Crystal	Space group	Functional	Conventional cell volume [Å³]	Number of atoms in the cell
ordered Ge1.5Si1.5N4	C2, monoclinic	PET-MAD-S 1.6+D3(BJ) (machine-learned potential)	287.3	28
ordered V3Te0.5Se0.5	P-3, trigonal	MACE-MPA-0 (machine-learned potential)	332.8	24